{"formula": "AgCuMnCl6", "sg": "P-31c", "xc": "r2SCAN+U", "total spin moment per formula unit [μB]": 3.00}